PbCa<sub>3</sub>H<sub>2</sub> [#63]
functional: r²SCAN
E(VB) − E(VB−1): 0.14 eV

Ag<sub>2</sub>NbO<sub>6</sub>P [#12]
functional: r²SCAN
E(VB) − E(VB−1): 0.01 eV

RbHoSe<sub>2</sub>O<sub>8</sub> [#147]
functional: r²SCAN
E(VB) − E(VB−1): 0.00 eV

MgZn2O3 [Cc]
functional: r²SCAN
E(VB) − E(VB−1): 0.00 eV